- RuPdGe2 (space group P4/mmm, #123): HSE06 cell volume (Z = 1) 57.74 Å³